First-principles data

| Formula | Space group | Method | Result |
|---|---|---|---|
| AsVO4 | I41/amd | DFT-LDA | unit cell volume (Z = 4) 275.5 Å³; volume per atom 11.48 Å³ |
| NbS2 | I41/a | r2SCAN meta-GGA | conventional cell volume (Z = 32) 1980 Å³ |
| TaW3 | Ama2 | PET-OMat-S (machine-learned potential) | volume of the unit cell (Z = 4) 270.9 Å³ |
| BeH2 | I-42d | DFT (PBEsol) | cell volume (Z = 4) 90.72 Å³; volume per atom 7.560 Å³ |
| inverse Heusler Mn2CoSi | - | r2SCAN meta-GGA | unit cell volume 179.4 Å³; number of formula units Z 4 |
| AgZn3 | Pnma | r2SCAN meta-GGA | conventional cell volume (16 atoms) 237.9 Å³; volume per atom 14.87 Å³ |
| Sn6STe5 | P-3m1 | DFT-LDA | unit cell volume 349.5 Å³; number of atoms in the cell 12 |
| TaNbP2O10 | P4mm | PW91 | conventional cell volume 171.6 Å³; number of atoms in the cell 14 |
| LaCrN3 | C2/c | MS2 | unit cell volume 936.6 Å³; number of atoms in the cell 60 |
| Mg2ZnBN3 | P63/mmc | DFT-LDA | volume of the unit cell (14 atoms) 165.0 Å³; volume per atom 11.79 Å³ |
| Ba2BiSbO6 | R-3 | r2SCAN meta-GGA | unit cell volume (hexagonal axes, Z = 3) 471.6 Å³ |
| Pt | - | vdW-DF-C09 | unit cell volume 60.39 Å³; number of atoms in the cell 4 |
| Ca3N2 | P-3m1 | r²SCAN+rVV10 | volume of the unit cell 84.55 Å³; number of formula units Z 1 |
| Ta4OsFe3 | P4/mmm | r2SCAN meta-GGA | unit-cell volume 119.1 Å³; number of formula units Z 1; volume per atom 14.88 Å³ |
| YbGa2Al2 | I4/mmm | r²SCAN+SOC | unit cell volume 189.2 Å³; number of atoms in the cell 10 |
| NbPt2Zn3 | P4/mmm | r2SCAN meta-GGA | unit-cell volume 88.48 Å³; number of formula units Z 1 |
| Mg16Sn16SbP31 | C2 | r²SCANh | volume of the conventional unit cell (128 atoms) 3214 Å³ |
| SrMo2O7 | P1 | r2SCAN meta-GGA | cell volume V (Z = 2) 286.6 Å³; volume per atom 14.33 Å³ |
| MgAl2HfO6 | R3 | mBEEF | volume of the unit cell (hexagonal axes, 30 atoms) 289.2 Å³ |
| Ti2VO4 | Fdd2 | HSE06 hybrid DFT | unit cell volume (56 atoms) 586.3 Å³; volume per atom 10.47 Å³ |
| Ag16PtTa15O48 | R-3 | r2SCAN meta-GGA | unit cell volume (hexagonal axes, 240 atoms) 2892 Å³ |
| Na2Zn2O3 | P21/c | r2SCAN meta-GGA | unit-cell volume 177.7 Å³; number of formula units Z 2 |
| CsLiS | P63/mmc | r2SCAN meta-GGA | volume of the conventional unit cell (6 atoms) 167.0 Å³ |
| Ta2VCr | P4/mmm | HSE06 hybrid DFT | unit cell volume 60.47 Å³; number of formula units Z 1 |
| PbSnSe2 | R3m | rev-vdW-DF2 | conventional cell volume (hexagonal axes) 403.9 Å³; number of atoms in the cell 12 |
| BeCdSn2P4 | I-4 | PET-OMat-S+D3(BJ) (machine-learned potential) | cell volume V 353.4 Å³; number of formula units Z 2 |
| PdSe2 | Pa-3 | PET-OMAD-S (machine-learned potential) | unit cell volume 232.7 Å³; number of formula units Z 4 |
| CoPdNi6 | P4/mmm | PET-OMat-S (machine-learned potential) | volume of the conventional unit cell 91.18 Å³; number of formula units Z 1; volume per atom 11.40 Å³ |
| InAs | - | DFT (PBE) | volume of the unit cell (8 atoms) 240.7 Å³; volume per atom 30.08 Å³ |
| Tb2Ni6GaAl9 | P6/mmm | DFT (PBEsol) | volume of the unit cell 269.6 Å³; number of formula units Z 1 |
| Ta4AuSiC2 | P-6m2 | HSE06 hybrid DFT | cell volume V 113.6 Å³; number of formula units Z 1 |
| PbZn4S4Te | R3m | r2SCAN meta-GGA | cell volume V (hexagonal axes, Z = 3) 715.1 Å³; volume per atom 23.84 Å³ |